DFT results

formula, space group, functional, remark, result
Na₂Ti₂As₂O, I4/mmm, r²SCAN, -, net moment 0.00 μB/formula unit
Sr₂Y₂P₃H, R-3m, HSE06, -, magnetic moment per formula unit 0.00 μB
Y₂FeGa₈, P4/mmm, r²SCAN, -, net magnetic moment per formula unit 0.00 μB
Ta2CrMn2Re, C2/m, r²SCAN, doubtful; another spin order may be lower, total spin moment 4.09 μB/formula unit